Simulation summary

La12MgNi5 in Immm by r²SCAN → cell volume V 1054 Å³, number of formula units Z 2
YZrP2 in P4/mmm, No. 123 by LDA → cell volume V 77.00 Å³, number of atoms in the cell 4